Calculated properties

Q: What does G₀W₀@r²SCAN give for SrSi7P10 (space group P1)?
A: The electron energy at the onset of rapid impact ionization from G0W0 is 5.1 eV, the one-shot GW band gap adopted for the impact-ionization rate calculation is 1.50 eV, the onset energy of fast impact ionization for holes (G0W0) is 4.4 eV and the hot-electron lifetime 15 eV above the conduction band edge (G0W0) is 0.47 fs.